Calculated properties

Formula, Symmetry, System, Theory, Remark, Result
Sr₄Bi₂O, #107, "Bi and Sr on each other's sites, charge: 0", r2SCAN+rVV10, -, energy to exchange two nearby atoms 7.22 eV
Ag₂ZnSnS₄, #82, vacant sulfur site (Va(S)), r2SCAN with HSE06 band edges, further charges may be stable, transition level above valence band (+2/0) 0.33 eV; transition level below conduction band (+2/0) 1.30 eV
Tl₂MnSiSe₄, #121, -, HSE06, -, magnetic moment 0.00 μB/atom
Cd₂MgSeTe₂, #8, -, PET-MAD-S 1.6 (machine-learned potential), -, formation energy -0.82 eV/atom
Ag₃Sn₂Ge₃P₆, #217, -, r²SCAN, -, electron density of states mass 0.76 m_e; effective density of conduction states at 300 K 1.7e+19 per cm³; distance to the next conduction band 0.20 eV; hole mass 0.68 m_e; hole density of states mass 4.2 m_e; effective density of valence states at 300 K 2.2e+20 per cm³
4H-ZnS, P63mc, "S on Zn's site, site 2b at 1/3 2/3 0.25", DD-RSH-CAM, -, transition level above valence band (-1/-2) 2.85 eV; transition level below conduction band (-1/-2) 1.28 eV
InSn, #123, -, AM05, -, lowest optical phonon at the zone centre (negative if imaginary) 25.56 cm⁻¹
Ca₄PtAu, #123, -, r²SCAN, -, formation energy -0.70 eV/atom
NaPbYBr₆, #163, -, r2SCAN+rVV10, -, hole mass (in the ab plane) 0.77 m_e; hole mass (along c) 0.79 m_e
pyrochlore Y₂Ti₂O₇, -, holes, r2SCAN + SOC, -, Seebeck coefficient at 300 K (doping 1e+18 per cm³) 706 μV/K; Seebeck coefficient at 300 K (doping 1e+19 per cm³) 508 μV/K; Seebeck coefficient at 300 K (doping 1e+20 per cm³) 312 μV/K; Seebeck coefficient at 300 K (doping 1e+21 per cm³) 135 μV/K
Sc₂IrNi₂Pt, #1, -, PBEsol, -, volume 14.9 Å³/atom
anatase TiO₂, #141, niobium replacing titanium next to a vacant titanium site (Nb(Ti)–Va(Ti)), HSE06, -, metastable transition level above valence band (-1/-2) 2.12 eV; metastable transition level below conduction band (-1/-2) 1.53 eV; metastable transition level above valence band (-2/-3) 1.06 eV; metastable transition level below conduction band (-2/-3) 2.59 eV
CuAuZnGeS₄, #82, -, r²SCAN, -, hole mass (harmonic mean over directions) 0.348 m_e; highest zone-centre vibration of the computed cell 350.5 cm⁻¹
TiV₆Al₂, #12, -, r²SCAN, -, computed band gap 0.00 eV
OsSbSe, #14, arsenic replacing selenium (As(Se)), r2SCAN with HSE06 band edges, further charges may be stable, unpaired electrons (charge 0) 1; unpaired electrons (charge -1) 0.00
ordered Ge₁.₅Si₁.₅N₄, #146, "+1.5% biaxial strain in (0001), no Poisson relaxation", DD-r2SCANH, -, computed band gap 4.72 eV
InTe2Se, P21/m, at 300 K, r2SCAN+rVV10, "metallic, and in good metals electrons carry most of the heat; the lattice part leaves out scattering by electrons, so may be too high", lattice thermal conductivity 1.6 W/(m K); isotopically pure lattice thermal conductivity 1.6 W/(m K); lattice thermal conductivity in 100 nm grains 1.4 W/(m K); lattice thermal diffusivity 1.2 mm²/s; isochoric heat capacity 1.36 MJ/(m³ K); heat capacity weighted anharmonic linewidth percent of frequency 2.9
PbSnTe2, Pmmm, -, HSE06, -, computed band gap 0.52 eV
SrAg₂Zn₂, #129, -, r²SCAN, -, mean Bader basin volume (Sr) 20.0 Å³; mean Bader basin volume (Ag) 25.3 Å³; mean Bader basin volume (Zn) 19.0 Å³
Be4TeO7, F-43m, at 600 K, r²SCAN, -, frequency below which heat is carried (50%) 133 cm-1; frequency below which heat is carried (90%) 449 cm-1
Sr₃Bi₂O, #63, -, r2SCAN+rVV10, -, volume 30.5 Å³/atom
NaLuS₂, #166, -, SCAN, -, formation energy -2.10 eV/atom
Ta2S5, P21/m, -, r2SCAN+rVV10, -, magnetic moment 0.00 μB/atom
spinel Mg₂SiO₄, -, aluminum replacing magnesium (Al(Mg)), r2SCAN with HSE06 band edges, further charges may be stable, zero phonon line (hole capture at charge 0) 6.48 eV; relaxation energy (hole capture at charge 0) 2.80 eV; mean phonon energy (hole capture at charge 0) 62 meV; lower bound on the Huang Rhys factor (hole capture at charge 0) 44.9; classical barrier to nonradiative capture (hole capture at charge 0) 1.21 eV; emission peak if radiative (hole capture at charge 0) 3.68 eV